Simulation summary

r²SCAN run on hexagonal La2O3 (P-3m1), Si on La's site next to interstitial O finished: metastable (+/0) thermodynamic transition level above the valence band edge = 1.04 eV, metastable (0/−) thermodynamic transition level above the valence band edge = 0.66 eV
r²SCAN run on HfZrO4 (Pc), Mg on Hf's site next to Y on Hf's site, an ordered alloy (remark: Mg_Hf–Y_Hf(-3) can rearrange into a lower defect; Mg_Hf–Y_Hf can rearrange into a lower defect) finished: metastable (2−/3−) thermodynamic transition level above the valence band edge = 0.68 eV
r²SCAN run on monoclinic ZrO2 (P21/c), Al on Zr's site next to Ga on Zr's site finished: metastable (0/−) thermodynamic transition level above the valence band edge = 1.16 eV, metastable (−/2−) thermodynamic transition level above the valence band edge = 0.54 eV
HSE06 run on m-HfO₂, Sn incorporated on the Hf sublattice neighboring Sn incorporated on the Hf sublattice (remark: some electrons of Sn_Hf–Sn_Hf(-4) may be the host's own; the host may rearrange around Sn_Hf–Sn_Hf(-4)) finished: metastable (3−/4−) thermodynamic transition level above the valence band edge = 4.63 eV, metastable (3−/4−) thermodynamic transition level below the conduction band edge = 1.05 eV